Calculated properties

Within PET-OMat-S (machine-learned potential), Co3Rh in Pm-3m is found to have a volume of the unit cell of 47.50 Å³, a number of formula units Z of 1 and a volume per atom of 11.87 Å³.
Li3CuBr3Cl in P3m1 was studied in r²SCAN, where its volume of the unit cell (8 atoms) equals 185.5 Å³.
TiNbGe4 in F222 was studied in SevenNet-0 (machine-learned potential), where its volume of the unit cell equals 393.9 Å³ and its number of atoms in the cell equals 24.
Within PET-OMAD-S (machine-learned potential), rhombohedral Al2AsSb in R3m is found to have a volume of the unit cell (hexagonal axes) of 311.2 Å³, a number of formula units Z of 3 and a volume per atom of 25.93 Å³.
MnPtO4 in P1 was studied in r²SCAN+rVV10, where its volume of the unit cell equals 184.5 Å³, its number of atoms in the cell equals 18 and its volume per atom equals 10.25 Å³.
α-AgGaO2 in R-3m was studied in SevenNet-l3i5 (machine-learned potential), where its volume of the unit cell (hexagonal axes, 12 atoms) equals 150.6 Å³ and its volume per atom equals 12.55 Å³.
Within r²SCAN, monoclinic AsAuTe4 in C2/m is found to have a volume of the unit cell of 323.9 Å³ and a number of formula units Z of 2.
tetragonal CrTa2Ti in P4/mmm was studied in r²SCAN, where its volume of the unit cell (Z = 1) equals 64.42 Å³.
orthorhombic La5N4 in Immm was studied in r²SCAN, where its volume of the unit cell (Z = 2) equals 373.3 Å³ and its volume per atom equals 20.74 Å³.
tetragonal Ni5Te3 in I4/mmm was studied in r²SCAN+rVV10, where its volume of the unit cell (16 atoms) equals 272.0 Å³.
rhombohedral Br3Cl3Cr2 in R3 was studied in rev-vdW-DF2, where its volume of the unit cell (hexagonal axes) equals 578.6 Å³ and its number of formula units Z equals 3.
triclinic GeS6SiSn in P1 was studied in r²SCAN+rVV10, where its volume of the unit cell equals 622.6 Å³ and its number of atoms in the cell equals 27.
hexagonal AlC4SiTi6 in P-6m2 was studied in PBEsol, where its volume of the unit cell equals 145.0 Å³ and its number of atoms in the cell equals 12.
WVS4 in P-6m2 was studied in PBE+D3(BJ), where its volume of the unit cell (Z = 1) equals 101.8 Å³.
Within HSE06, monoclinic BaYZn4 in C2/m is found to have a volume of the unit cell (12 atoms) of 294.2 Å³ and a volume per atom of 24.52 Å³.
Within HSE06, monoclinic ordered Ca2Ga2AlO7 in C2 is found to have a volume of the unit cell of 741.6 Å³, a number of atoms in the cell of 48 and a volume per atom of 15.45 Å³.